Simulation summary

Compound; Symmetry; Method; Calculated smallest direct band-gap energy Eg,dir [eV]
CuPd3O6; Cmmm; HSE06; 0.78